First-principles data

Calculations on CdI2-type HfSe2 (-0.8% uniaxial strain along [11-20]) with HSE06+D3(BJ) (remark: without LO-TO splitting) yield a highest phonon wavenumber at q = 0 (without LO–TO splitting) of 236 cm-1.

Calculations on Sn2TeSe6 [C2/m] with rVV10 (remark: without LO-TO splitting) yield a highest phonon wavenumber at q = 0 (without LO–TO splitting) of 221 cm-1.

With DFT-r2SCAN, we obtain for Li2SnGeSe3S [Cm] (+0.8% biaxial strain in the (100) plane) (remark: without LO-TO splitting) a highest phonon wavenumber at q = 0 (without LO–TO splitting) of 353 cm-1.

Calculations on ordered Zn0.5Cd0.5O [P4/mmm] (+1.2% uniaxial strain along [001]) with PBEsol+U (remark: without LO-TO splitting) yield a highest phonon wavenumber at q = 0 (without LO–TO splitting) of 488 cm-1.